Simulation summary

crystal, symmetry, method, result
P2O2Te, I4/mmm, DFT-PBEsol, unit cell volume (Z = 2) 137.8 Å³; volume per atom 13.78 Å³
LaSeCl, F-43m, vdW-DF-C09, unit-cell volume (12 atoms) 335.1 Å³
δ-TiH2, Fm-3m, DFT-PBE, unit cell volume (12 atoms) 86.40 Å³; volume per atom 7.200 Å³
SnBiTe3, R-3, r²SCAN+D3(BJ), "volume of the unit cell (hexagonal axes, 30 atoms) 1073 Å³"
Mn2AuGe, P4/mmm, PET-OMat-S (machine-learned potential), volume of the conventional unit cell (4 atoms) 59.78 Å³
SrAgBi, P63/mmc, DFT-r2SCAN, unit cell volume 181.4 Å³; number of formula units Z 2
Ni3Pd3Ga2, Pmmm, DFT-PBEsol, conventional cell volume (8 atoms) 102.0 Å³
SrPd2Al2, I4/mmm, DFT-r2SCAN, conventional cell volume 205.7 Å³; number of formula units Z 2
TlBaSn2O6, Fm-3m, r²SCAN+rVV10, cell volume (40 atoms) 545.2 Å³
LaSc2BiO6, R3, MACE-MPA-0+D3(BJ) (machine-learned potential), "volume of the conventional unit cell (hexagonal axes, Z = 3) 411.5 Å³; volume per atom 13.72 Å³"
Xe, Im-3m, HSE06+D3, unit cell volume 146.2 Å³; number of atoms in the cell 2
Y3Cu2Zn9, Immm, DFT-r2SCAN, unit cell volume 476.6 Å³; number of formula units Z 2
AlB2As2Sb, Imm2, DFT-r2SCAN, volume of the conventional unit cell 216.3 Å³; number of formula units Z 2; volume per atom 18.02 Å³
CuAg3Au3In5, P3m1, N12, volume of the conventional unit cell 258.4 Å³; number of formula units Z 1
CsRbSnI6, P42/mmc, DFT-PBEsol, volume of the conventional unit cell 760.9 Å³; number of atoms in the cell 18
CaInAlCl5F, P1, DFT-HSE06, unit cell volume (9 atoms) 245.1 Å³